trigonal Pt₃Rh₂Se₁₀ (space group P3̄m1, trigonal) / r2SCAN+rVV10 / unscreened plasma frequency: 1.99 eV / rms band velocity at the Fermi level: 3.22 ×10⁵ m/s / resistivity–mean free path product (ρλ): 44.8 ×10⁻¹⁶ Ω m² / minimum plasma energy ħω_p: 0.96 eV / maximum plasma frequency: 2.34 eV / product of resistivity and electron mean free path along the most favourable axis: 31.9 ×10⁻¹⁶ Ω m²
HfTi3 (space group P63/mmc) / r²SCAN / unscreened plasma frequency: 3.60 eV / rms band velocity at the Fermi level: 3.30 ×10⁵ m/s / resistivity–mean free path product (ρλ): 13.3 ×10⁻¹⁶ Ω m²